Calculated properties

Cd$_{2}$GeCl$_{6}$ in P-31m by r²SCAN + spin-orbit coupling → valence spin splitting 0.00 meV, valence spin splitting coefficient α 0.00 eV Å, conduction spin splitting 0.00 meV, conduction spin splitting coefficient α 0.00 eV Å
TaBaSbO$_{6}$ in P-31c by r²SCAN + spin-orbit coupling → valence spin splitting 0.00 meV, valence spin splitting coefficient α 0.00 eV Å, conduction spin splitting 0.00 meV, conduction spin splitting coefficient α 0.00 eV Å
C$_{9}$H$_{7}$NS in P2$_{1}$2$_{1}$2$_{1}$ by r²SCAN + spin-orbit coupling → valence spin splitting 0.00 meV, conduction spin splitting 1 meV
ScZnRbSe$_{3}$ in Cmcm by r²SCAN + spin-orbit coupling → valence spin splitting 0.00 meV, valence spin splitting coefficient α 0.00 eV Å, conduction spin splitting 0.00 meV, conduction spin splitting coefficient α 0.00 eV Å